Simulation summary

- Rh3Sn in Pm-3m: PET-MAD, harmonic, on a structure that the potential relaxed and DFT didn't ω_upper/ω_lower of the lowest phonon gap (MLIP, 1 if none) 1, zero-point vibrational energy (ZPVE) from a machine-learning interatomic potential 27.0 meV atom⁻¹, harmonic lattice entropy at 298 K from ML force field phonons 144.0 J/(mol K)
- Ir3Ag in P4/mmm, no. 123: PET-OMAD-S (machine-learned potential) lowest zone-centre optic mode frequency (negative when imaginary) 95.97 cm^-1, direction-averaged CLTE at 300 K 7.271 ppm/K, average Grüneisen parameter at 300 K 2.053, isobaric heat capacity Cp at T = 300 K 96.68 J/(mol K), entropy at 298.15 K 138.92 J/(mol K)
- LiLuO2 in I41/amd, no. 141, element: Li: harmonic phonons in HSE06 (as a correction to r2SCAN's) high-to-low edge ratio of the lowest-lying vibrational band gap with the HSE06 hybrid functional (1 for a gapless spectrum) 1.00, zero-point vibrational energy calculated with HSE06 55.0 meV atom⁻¹, vibrational entropy at 298 K (HSE06) 94.0 J/(mol K), harmonic vibrational specific heat Cv at T = 298 K calculated with HSE06 82.0 J/(mol K), HSE06 Li-projected mean phonon frequency 272 cm^-1, average force constant of lithium (HSE06) 35 N/m
- Lu2TiNbC4 in P2/m, no. 10: a learned potential, quasi-harmonic to first order, at constant pressure, on a structure that the potential relaxed and DFT didn't heat capacity at constant pressure at 300 K by a learned potential 156.0 J/(mol K)
- Re3SnAs6 in Fmm2, no. 42, element: Sn: a learned potential, harmonic, on a structure that the potential relaxed and DFT didn't minimum optical mode frequency at Γ from a machine-learning force field (MLFF, imaginary modes negative) 86 cm^-1, ML-potential frequency of the top Gamma-point phonon excluding the LO shift 287 cm^-1, upper limit of the phonon spectrum predicted by an ML potential 294 cm^-1, zero-point vibrational energy (ZPVE) from a machine-learning interatomic potential 35.3 meV atom⁻¹, harmonic lattice entropy at 298 K from ML force field phonons 295 J/(mol K), average vibrational frequency of Sn from a machine-learning potential 155 cm^-1
- BaHo2NiO5 in Immm: PBEsol, harmonic phonon entropy at 298 K calculated with the PBEsol functional 228.6 J/(mol K), minimum phonon wavenumber over wave vectors that double the unit cell (DFT-PBEsol, negative when imaginary) 39 cm^-1, ω_max(Γ) (PBEsol, no NAC) 769 cm^-1, average phonon frequency (PBEsol) 273 cm^-1, E_ZPE from PBEsol phonons 50.8 meV atom⁻¹, ratio of upper to lower edge frequency of the lowest phonon band gap (PBEsol, 1 if no gap) 1.21
- IrSbS in Pca21, no. 29: r2SCAN, quasi-harmonic to first order, at constant pressure, with the electrons' part, if any CP (r²SCAN, T = 300 K) 68.4 J/(mol K)
- rutile tin dioxide (SnO2), started as rutile: PET-OMAD-S (machine-learned potential) lowest zone-centre optic mode frequency (negative when imaginary) 54.52 cm^-1, direction-averaged CLTE at 300 K 3.718 ppm/K, α⊥c(300 K) 4.153 ppm/K, c-axis coefficient of thermal expansion (CTE) at 300 K 2.850 ppm/K, average Grüneisen parameter at 300 K 0.772, isobaric heat capacity Cp at T = 300 K 56.85 J/(mol K) [observed: linear thermal expansion coefficient = 4.19 10⁻⁶/K (tetragonal, 298 to 1273 K), linear thermal expansion coefficient = 4 10⁻⁶/K (rutile, in the basal plane), linear thermal expansion coefficient = 3.7 10⁻⁶/K (rutile, along c), Grüneisen parameter = 0.88, heat capacity = 52.59 J/(mol K) (cassiterite, 298 K)]